[HSE06 hybrid DFT] Cu2CdSi0.125Ge0.875S4 [Pmn21], random alloy: bandgap calculated with spin–orbit coupling (SOC) = 1.74 eV, calculated band gap bowing parameter = 0.12 eV
[G0W0+BSE] SnZrCl6 [R-3]: BSE refractive index at 589 nm = 2.257
[r2SCAN meta-GGA] Zn2InAl2 [I4/mmm]: heat of formation = 0.07 eV per atom
[r2SCAN meta-GGA] LiInSeS [I2_12_12_1]: E_hull = 4 meV per atom, cohesive energy = 3.45 eV per atom, density = 3.95 g/cm^3